Calculated properties

| Formula | Symmetry | Method | Result |
|---|---|---|---|
| MgC<sub>2</sub> (magnesium acetylide) | I4/mmm | PBEsol on HSE06 bands + spin-orbit coupling | electron mobility at 300 K (mean over directions) 71.66 cm²/(V s); electron mobility at 300 K (in the basal plane) 56.49 cm²/(V s); electron mobility at 300 K (along c) 102.0 cm²/(V s) |
| Zn-Al compound Zn<sub>3</sub>Al | Pm-3m | PBEsol with the coupling to phonons | Sommerfeld coefficient γ 4.17 mJ/(mol K²) |